Crystal	Symmetry	Method	Volume of the conventional unit cell [Å³]	Number of atoms in the cell
strontium lanthanum palladium hydride (SrLaPd₂H₄)	P4/mmm	r2SCAN	110.5	8